Computed values

MnCrSb2O8 (Cmmm, #65), absolute temperature 600 K; r²SCAN+U; κph: 12 W m-1 K-1; monoisotopic lattice thermal conductivity: 12 W m-1 K-1; κL at 100 nm grain size: 8.9 W m-1 K-1; thermal diffusivity α (lattice only): 3.6 mm²/s; constant-volume heat capacity: 3.42 MJ/(m³ K); Cv-weighted anharmonic phonon linewidth as % of frequency: 2.2